DFT results

## CdZn3Se4 (P-43m), interstitial Se
DFT-HSE06 results
donor level (+/0) above E<sub>v</sub>: 0.44 eV
donor level (+/0) below E<sub>c</sub>: 1.66 eV

## monoclinic Y<sub>2</sub>O<sub>3</sub>, Mg<sub>Y</sub> defect, atomic position 4i: 0.47, 0, 0.19
DD-RSH-CAM results
remark: further charges may be stable
transition level (+/-) above E<sub>v</sub>: 1.64 eV
transition level (+/-) below E<sub>c</sub>: 5.28 eV